Within HSE06, La2LuScO6 (P-6m2) is found to have a calculated smallest direct gap of 2.992 eV.
Within r2SCAN, ZnSiAsP (I212121) (300 K) is found to have a median free path (heat carriers) of 310 nm, a median speed (heat carriers) of 3.1 km/s and a median lifetime (heat carriers) of 80 ps.
Within r²SCAN+SOC, p-type transport in cesium tin(IV) iodide double perovskite (remark: The undoped crystal's own electrons and holes change the coefficient by 10 μV/K or more up to 10¹⁸ per cm³ at 300 K, up to 10¹⁹ at 600 K and up to 10²⁰ at 900 K, and the second set's often at heavier doping and lower temperature too. Those values, of which some even have their sign reversed, hang on the gap, and on giving electrons and holes the same relaxation time. r2SCAN usually makes a gap too narrow. HSE06 gives these bands a gap of 0.64 eV) is found to have a highest power factor over relaxation time (with a coefficient of at least 100 microvolt per K, 300 K) of 7.6 ×10¹⁰ W/(m K² s).
Within a dielectric-dependent hybrid+SOC, β-Al0.5Ga1.5O3/β-Al0.75Ga1.25O3 on β-Ga2O3(001) (remark: this method failed a lab check: barrier for holes) is found to have a hole barrier from the first layer into the second of 0.094 eV.
hercynite (iron aluminate) (double counting: following, kelvin: 600) was studied in r²SCAN+DMFT at 600 K, paramagnetic, where its paramagnet's gap by DMFT equals 5.2 eV, its paramagnet's largest lasting local moment along one axis by DMFT equals 3.84 μB and its largest instantaneous local moment along one axis by DMFT equals 3.86 μB.
Within r²SCAN+U, Ca2Mn3O8 (calcium manganese oxide) (C2/m) is found to have a mean Bader basin volume (Ca) of 12.1 Å³, a mean Bader basin volume (Mn) of 6.7 Å³ and a mean Bader basin volume (O) of 13.2 Å³.
Ba2ScHfS6 (barium scandium hafnium sulfide) (Fm-3m) was studied in r²SCAN+rVV10, where its colour CIELAB (L*) equals 57, its colour CIELAB (a*) equals -2, its colour CIELAB (b*) equals -3 and its colour CIELAB (C*) equals 4.
The (100) surface of Li3PS4 (Pmn21) (ending in Li over S) was studied in r2SCAN, where its filled surface states above valence top equals 0.29 eV and its tensile surface stress averaged over directions equals 0.3 N/m.
Hf substituting for Sc (site 2 of 3) in Sc5SeS5 (P-1) (1 in 15) was studied in r²SCAN+SOC (remark: doubtful: it includes the strain energy of another functional's geometry), where its substitution energy equals 1.49 eV.
Within r2SCAN, Au2Al intermetallic (Pnma) is found to have a states at the Fermi level per eV per atom of its element (Au 5d) of 0.047 and a states at the Fermi level per eV per atom of its element (Al 3p) of 0.20.
CaLaN (calcium lanthanum nitride) (P4/nmm) was studied in r²SCAN+rVV10, where its permittivity at 633 nm (ε1) equals -2.0 and its permittivity at 633 nm (ε2) equals 5.7.
Within r²SCAN+U, Cu2GaCrO4 (P-3m1) is found to have a vibrational free energy (50 K) of 67 meV/atom, a vibrational free energy (100 K) of 66 meV/atom, a vibrational free energy (200 K) of 56 meV/atom, a vibrational free energy (298 K) of 40 meV/atom, a vibrational free energy (600 K) of -47 meV/atom and a vibrational free energy (1000 K) of -216 meV/atom.